Ag1 In1 (Pnma, #62) / r2SCAN / total magnetic moment: 0.00 μB per formula unit
Al44 Ga1 Si14 Th1 (P4/m, #83) / r2SCAN / net magnetic moment: 0.00 μB per formula unit
Cd1 Cs1 Mg1 (I-42m, #121) / r2SCAN / total magnetic moment: 0.00 μB per formula unit
Li5 Ni7 (Pmm2, #25) / PBEsol (remark: another spin order may be lower) / total magnetic moment: 2.02 μB per formula unit
Ge1 O4 Sn1 (P-421m, #113) / r2SCANh / net magnetic moment: 0.00 μB per formula unit
Al3 O6 Y1 (C2/c, #15) / r2SCAN / total magnetic moment: 0.00 μB per formula unit
F9 Fe1 Mn2 (C2/c, #15) / r2SCAN (remark: another spin order may be lower) / net moment: 13.00 μB/formula unit
Pd1 Sn1 Tm1 (Pnma, #62) / PBE (remark: 4f moments left out) / magnetic moment: 0.00 μB per formula unit